Computed values

- ZnTi₂N (space group R3̄m, rhombohedral): r2SCAN unit cell volume (hexagonal axes) 155.0 Å³, number of formula units Z 3
- RuLa₂SbO₆ (space group Fm3̄m, cubic): SevenNet-0 (machine-learned potential) unit cell volume (40 atoms) 562.7 Å³